First-principles data

Q: What does r2SCAN+rVV10 give for a Bi(0001) contact to single-layer BiOCl?
A: The unrelaxed work of separation is 0.267 J/m², the spacing is 2.96 Å, the work function of the contact is 4.14 eV and the change of vacuum level on adding the sheet is 0.338 eV.

Q: What does r2SCAN+rVV10 give for a Sb(01-12) contact to single-layer ZrS3?
A: The unrelaxed work of separation is 0.347 J/m², the spacing is 3.54 Å and the work function of the contact is 4.24 eV.

Q: What does r2SCAN+rVV10 give for a Ti(0001) contact to single-layer WSi2N4?
A: The unrelaxed work of separation is 1.32 J/m², the spacing is 2.24 Å, the work function of the contact is 4.68 eV and the change of vacuum level on adding the sheet is -1.06 eV.

Q: What does r2SCAN+rVV10 give for a HfSiS contact to single-layer BiOI?
A: The unrelaxed work of separation is 0.236 J/m², the spacing is 3.48 Å, the work function of the contact is 4.78 eV and the change of vacuum level on adding the sheet is -0.0476 eV.

Q: What does r2SCAN+rVV10 give for a CoSi2(110) contact to single-layer HfS2?
A: The unrelaxed work of separation is 0.537 J/m², the spacing is 2.79 Å, the work function of the contact is 5.05 eV and the change of vacuum level on adding the sheet is 0.116 eV.

Q: What does r2SCAN+rVV10 give for a Ni(100) contact to single-layer BiOCl?
A: The unrelaxed work of separation is 0.666 J/m², the spacing is 2.101 Å, the work function of the contact is 5.083 eV and the change of vacuum level on adding the sheet is -0.782 eV.